First-principles data

crystal, theory, D_calc [g/cm3], signed distance to the hull of all other phases (positive above) [meV/atom], atomization energy per atom [eV atom⁻¹], DOS(EF) [per eV per atom]
full-Heusler YPd2Bi, DFT (r2SCAN), 10.36, 107, 4.41, 0.27